First-principles data

Sc2InN3 in I4/mmm was studied in PBEsol (remark: doubtful), where its mean electron effective mass equals 0.28 electron masses. sphalerite (zinc(II) sulfide) (+3% biaxial strain in the (001) plane) was studied in optB88-vdW, where its mean electron effective mass equals 0.16 electron masses. Measurements on unstrained ZnS (zincblende, F-43m) find an electron mass of 0.34 m_e (average mass at zone centre). Within LDA, InBN2 in P-4m2 is found to have a mean electron effective mass of 0.18 electron masses. c-boron nitride (+2.4% uniaxial strain along [110]) was studied in WC, where its mean electron effective mass equals 0.38 electron masses. Within PBE, ZrP2S6 in Fdd2 (+1.2% biaxial strain in the (100) plane) is found to have a mean electron effective mass of 1.55 electron masses. Within mBJ, Sn3Si2GeS12 in P1 (remark: doubtful) is found to have a mean electron effective mass of 1.35 electron masses. ZrPtS4 in P2/m was studied in rev-vdW-DF2, where its mean electron effective mass equals 0.43 electron masses. Within r²SCAN+rVV10, RbCrI3 in C2/c is found to have a mean electron effective mass of 2.89 electron masses.